Computed values

rhombohedral TlLi2NaF6 (R3) by HSE06 → calculated band gap 5.10 eV
Pnma NiSi(011) on Pmc21 AlGaN2(010) [wurtzite (10-10)] by r2SCAN+rVV10 (remark: this method failed a lab check: work of separation) → work of separation 2.99 J/m²